Computed values

With a calculation of effective masses (r²SCAN on HSE06's structure, without spin-orbit coupling), we obtain for β-niobium oxynitride a distance from the electrons' edge to the other spin's of 0.00 eV, an electrons' distance to the next band at their edge of 0.55 eV, a holes' least distance to the next band, among the states near their edge of 0.00 eV, a hole mass in the lightest direction of 0.84 mₑ, a hole mass in the heaviest direction of 4.91 mₑ and a distance from the holes' edge to the other spin's of 0.00 eV.
With a calculation of effective masses (r²SCAN on HSE06's structure, without spin-orbit coupling), we obtain for InAl3P4 (P-43m) a distance from the electrons' edge to the other spin's of 0.00 eV, an electrons' distance to the next band at their edge of 0.00 eV, a holes' least distance to the next band, among the states near their edge of 0.00 eV, a hole mass in the lightest direction of 0.64 mₑ, a hole mass in the heaviest direction of 0.64 mₑ and a distance from the holes' edge to the other spin's of 0.00 eV.